DFT results

Cr2Se2IBr [Ama2] was studied in r²SCAN+rVV10, where its magnetic moment per formula unit equals 6.0 μB.

Within N12, CoFe3Zr2 [P63/mmc] is found to have a magnetic moment per formula unit of 4.22 μB.

Within r²SCAN, GeRu3 [P4/mmm] is found to have a magnetic moment per formula unit of 0.00 μB.

O3Tl2V [I4mm] was studied in r²SCAN+rVV10, where its magnetic moment per formula unit equals 0.00 μB.